We ran r²SCAN+rVV10 with HSE06 band edges on Si substituting for Al in tetragonal AlIn2As3 (space group I-4m2, no. 119) (in the growth environment that most promotes this defect) and found that its E_form (E_F at midgap) is 0.35 eV.
We ran r²SCAN+rVV10 with HSE06 band edges on Br on Te's site in InTe (space group R-3m) (in the growth that favours it most) and found that its E_form (E_F at midgap) is 0.85 eV.
We ran r²SCAN with HSE06 band edges on S on O's site in Cd4OS3 (space group Pmn21) (in the growth that favours it most) and found that its E_form (E_F at midgap) is 0.10 eV.
When a H interstitial defect in cubic AgBa2Sb (space group Fm-3m, no. 225) (in the growth environment that most promotes this defect) is calculated with r²SCAN+rVV10 with HSE06 band edges, the E_form (E_F at midgap) is 1.15 eV.